alpha-BIBO [C2] / rev-vdW-DF2 / unit cell volume (20 atoms) 225.4 Å³
O₆SbScSr₂ [I4/m] / r2SCAN meta-GGA / cell volume (Z = 2) 260.5 Å³
TiIrCu4 [F-43m] / mBEEF / conventional cell volume 293.4 Å³ / number of atoms in the cell 24
I₃NaPb [Pm3̄m] / MS2 / unit cell volume (Z = 1) 246.3 Å³
Ba2TiSnO6 [P4/mmm] / MACE-MPA-0 (machine-learned potential) / unit cell volume 138.4 Å³ / number of formula units Z 1
wurtzite CdSe [P63mc] / PW91 / unit cell volume 119.2 Å³ / number of atoms in the cell 4
MgSc₂Ta [Cmmm] / HSE12s (remark: doubtful: it relaxed to a cell whose proportions differ from the given one's by over 8%) / volume of the conventional unit cell 178.6 Å³ / number of formula units Z 2
Br₆CsHgY [P312] / PET-OMAD-S+D3(BJ) (machine-learned potential) (remark: doubtful: it relaxed to a cell whose proportions differ from the given one's by over 8%) / unit cell volume 324.3 Å³ / number of formula units Z 1 / volume per atom 36.04 Å³
alpha-PbO2-type magnesium dihydride / vdW-DF-cx / unit-cell volume 122.1 Å³ / number of formula units Z 4
Ag₇NaO₂₄Ta₈ [R3] / r2SCAN meta-GGA / cell volume (hexagonal axes, 120 atoms) 1450 Å³
AgInPo₄Zn₂ [I4̄2m] / r2SCAN+rVV10 / conventional cell volume (16 atoms) 540.3 Å³
C₃₉Si₄₁ [Cm] / r2SCAN meta-GGA / volume of the unit cell 1686 Å³ / number of atoms in the cell 160 / volume per atom 10.54 Å³
ordered Cd₀.₇₅Zn₀.₂₅O [R3m] / r2SCAN meta-GGA / unit-cell volume (hexagonal axes, 24 atoms) 362.1 Å³
Au₂In [P6₃/mmc] / WC / unit cell volume (6 atoms) 112.0 Å³ / volume per atom 18.66 Å³
Au2AlBSe4 [I-4] / HSE06 hybrid DFT / unit cell volume (Z = 2) 342.9 Å³
CaCu2SnSe4 [I-4] / GGA-PBEsol / unit cell volume 406.0 Å³ / number of atoms in the cell 16